DFT results

1. YZr2F11 (Ibam), (112) surface, ending in half a plane of F over F: DFT-r2SCAN F surface-atom displacement along the outward normal, referenced to the slab center -1.39 Å
2. CaO4PTl (P21/m, monoclinic): DFT-HSE06 calculated minimum direct energy gap 5.45 eV, calculated E_g (with SOC) 5.21 eV, calculated E_g^dir (with SOC) 5.24 eV